Formula	Space group	System	Theory	Remark	Result
orthorhombic Al5Ir3La2	Ibam	(0 1 0) slab	r2SCAN meta-GGA	on (010), with the saddle 0.39 eV below the gas	r2SCAN activation energy for H2O dissociation from the gas phase 0.00 eV
Ru3Pt	R-3m	(0001) surface	r2SCAN meta-GGA	on (0001), next to Pt	r2SCAN activation energy for H2O dissociation from the gas phase 1.06 eV; ΔE‡_diss(H2O*, r²SCAN) 1.32 eV; DFT-r2SCAN transition-state energy for bond cleavage in H2O 1.06 eV; r²SCAN co-adsorption energy of adjacent H2O fragments 0.89 eV
Pd7Tl	P4/mmm	(116) surface	r2SCAN meta-GGA	on the Pd side of (116), next to Pd	r2SCAN activation energy for H2O dissociation from the gas phase 0.30 eV; ΔE‡_diss(H2O*, r²SCAN) 0.81 eV; DFT-r2SCAN transition-state energy for bond cleavage in H2O 0.3 eV; r²SCAN co-adsorption energy of adjacent H2O fragments -0.81 eV